{"compound": "CuPt2S4 (copper platinum sulfide)", "space_group": "P2/m, No. 10", "system": "N-on-S substitution, Wyckoff position 4o (0.28, 0.27, 0.23)", "method": "r2SCAN with HSE06 band edges", "acceptor ionization energy (0/-) [eV]": 0.03, "(0/-) charge transition level below the CBM [eV]": 0.87}
{"compound": "La2W2O9 (lanthanum tungsten oxide)", "space_group": "P-1, No. 2", "system": "C-on-O substitution, 2i site, fractional coordinates 0.49, 0.15, 0.72, growth regime where this defect forms most readily", "method": "r2SCAN with HSE06 band edges", "remark": "further charges may be stable", "energy of formation for net charge +4 with the electron chemical potential at the VBM [eV]": -7.62, "energy of formation for net charge +3 with the electron chemical potential at the VBM [eV]": -4.53, "energy of formation for net charge +2 with the electron chemical potential at the VBM [eV]": -2.12, "energy of formation for net charge +1 with the electron chemical potential at the VBM [eV]": 1.08, "energy of formation for net charge 0 with the electron chemical potential at the VBM [eV]": 3.92, "energy of formation for net charge -1 with the electron chemical potential at the VBM [eV]": 7.61}
{"compound": "CoFeSbO6", "space_group": "P-31c, No. 163", "method": "r2SCAN+U", "nearest-neighbour Co–O distance [angstrom]": 1.87, "nearest-neighbour Sb–O distance [angstrom]": 1.98, "nearest-neighbour Fe–O distance [angstrom]": 2.05}
{"compound": "α-Al2O3", "space_group": "R-3c", "system": "C on Al's site next to a vacancy of Al", "method": "HSE", "total magnetisation (charge state -1) [μ_B]": 1, "total magnetisation (charge state -2) [μ_B]": 0}